Simulation summary

HSE06 run on beta-gallium(III) oxide, substitutional Ti on the Ga site neighboring substitutional S on the O site finished: (+3/+1) CTL above the VBM = 1.29 eV, (+3/+1) CTL below the CBM = 2.90 eV, (+1/0) CTL above the VBM = 3.38 eV, donor ionization energy (+1/0) = 0.81 eV